First-principles data

When UTiSe4 in P2/m is calculated with r2SCAN+rVV10, the V/N is 26.2 Å³/atom. When monoclinic LaGaSe₂ (lanthanum gallium selenide) in Pm, No. 6 is calculated with r2SCAN+rVV10, the vibrational free energy F_vib at T = 50 K is 23 meV per atom, the vibrational free energy F_vib at T = 100 K is 18 meV per atom, the vibrational free energy F_vib at T = 200 K is -5 meV per atom, the vibrational free energy F_vib at T = 298 K is -40 meV per atom, the vibrational free energy F_vib at T = 600 K is -191 meV per atom and the vibrational free energy F_vib at T = 1000 K is -451 meV per atom.